Calculated properties

compound & space group & system & theory & remark & result \\
\hline
Y4Pd3Pt & Pm & - & r2SCAN meta-GGA & - & Y-4d N(EF) per eV per Y atom 0.83; Pd-4d N(EF) per eV per Pd atom 0.10; Pt-5d N(EF) per eV per Pt atom 0.11 \\
SmMoO4 & C2/c & - & HSE06 hybrid DFT & 4f levels left out & theoretical minimum vertical gap between the valence and conduction bands 1.38 eV \\
RuPdAl2 & P4/mmm & (100) surface, ending in half a plane of RuPd over 2 Al & r2SCAN meta-GGA & - & surface formation energy 2.62 J/m² \\
K2CaHfS4 & P2/m & - & PET-OMat-S (machine-learned potential) & without LO-TO splitting & highest Γ-point phonon frequency 306 cm-1 \\
ScTiP & Pnma & - & r2SCAN meta-GGA & - & plasma energy ħω_p 1.89 eV; rms band velocity at the Fermi level 2.28 ×10⁵ m/s; electrical resistivity times electron MFP 32.3 ×10⁻¹⁶ Ω m²; lowest Drude plasma frequency 1.27 eV; maximum plasma frequency 2.62 eV; ρλ along the most favorable axis 17.2 ×10⁻¹⁶ Ω m² \\
Zr2VS4Te2 & Cm & - & HSE06+D3(BJ) & - & highest spin magnetic moment among all atomic sites 1.777 Bohr magnetons \\
TiNb2WAl12 & Cmm2 & neutral H interstitial, 48-atom cell, from the pure elements & MACE-MPA-0 (machine-learned potential) & - & defect formation energy 0.32 eV \\
Sr4Mn3O10 & I4/mmm & - & r2SCAN+U & - & E_hull 20 meV atom⁻¹; ρ_calc 5.62 g/cm3 \\